Simulation summary

CaPtSiGe2 (I4mm), +2.4% biaxial strain in the (110) plane | r²SCAN (remark: without LO-TO splitting) | highest zone-center phonon frequency 359 cm⁻¹
H as an interstitial at the interface of TiN(111) on 4H-SiC(0001), 3.05×10¹⁴ per cm² | HSE (remark: an idealized interface; the same calculation in r2SCAN failed its lab check on Si and Ge) | shift of the electron barrier (doped less clean) -0.37 eV